Compound	Symmetry	System	expt.	Functional	Remark	ΔHf [eV per atom]
InHf3C	Pm-3m, cubic	-	-	r²SCAN	-	-0.55
ZrBa4Se6	R-3c, rhombohedral	-	-	r2SCAN+rVV10	-	-2.21
triclinic CuWO4	P-1	-	formation enthalpy -1105 kJ/mol, or -1.9088 eV/atom (298 K)	PBEsol	-	-1.63
Ir2GaO6	P321, trigonal	-	-	r²SCAN	-	-1.14
NiFeY	Imma, orthorhombic	-	-	r²SCAN	-	-0.15
Ta2Mg2O7	C2/m, monoclinic	-	-	PBEsol	-	-2.83
HgI2O6	P3, trigonal	-	-	r2SCAN+rVV10	-	-0.38
ordered TaPdGe0.5Si0.5	Pmc21, orthorhombic	-	-	r2SCAN+D3(BJ)-ATM	doubtful: it includes the strain energy of another functional's geometry	-0.54
AgNiO2	P2/m, monoclinic	-	-	HSE06	-	-0.59
SnGa4AgSb3	P-43m, cubic	-	-	r2SCAN+rVV10	-	-0.03
SnLaSbO6	P312, trigonal	-	-	revTPSS	doubtful: it includes the strain energy of another functional's geometry	-2.19
C14H14N2O2S	P-1, triclinic	-	-	r2SCAN+rVV10	-	-0.10
Al5Ni4Cu	P4/mmm, tetragonal	-	-	LDA	-	-0.62
Au3Ag3Sn2	P-6m2	-	-	TM	-	-0.10
La6Ge2SbTe3	C2/m	-	-	r2SCAN+rVV10	-	-1.58
Zn2Ir3MgY3	Amm2, orthorhombic	-	-	r²SCAN	-	-0.72
C15 Bi2Rb	-	-	-	r2SCAN+rVV10	-	-0.38
Ni0.333Zn2.667V2O8	Cmce, orthorhombic	randomly mixed alloy	-	r2SCAN+U	-	-2.06
AlCr2C MAX phase	-	-	-	PBEsol	-	-0.23
Al3O4	C2, monoclinic	-	-	r²SCAN	-	-3.03
Tl2MgSiSe4	I-42m, tetragonal	-	-	HSE06	-	-0.75
fluorite-type LuH2	Fm-3m	-	formation enthalpy -208 kJ/mol	r2SCANh	-	-0.77
Al4RhNi	P3m1, trigonal	-	-	MS-B86bl	-	-0.41
Ce2I3Br2	C2/m, monoclinic	-	-	r2SCAN+U	-	-1.89
ThRb3F7	Cm, monoclinic	-	-	r²SCAN	-	-3.68
Np2AcRb3O9	P-3m1, trigonal	-	-	r²SCAN	-	-2.92
AlMnV	P3m1, trigonal	-	-	r²SCAN	-	-0.32
SnTiSr2O6	I4/m, tetragonal	-	-	PBEsol	-	-2.78
Zn3AgCu	Pnma, orthorhombic	-	-	r²SCAN	-	-0.04
Al2IrW3Ta2	P4mm, tetragonal	-	-	BEEF-vdW	-	-0.13
MnPtTe4	P2/m, monoclinic	-	-	LDA	not the ground state; doubtful	-0.24
MnTl2LiCl6	P-3m1, trigonal	-	-	r2SCAN+U+rVV10	-	-1.40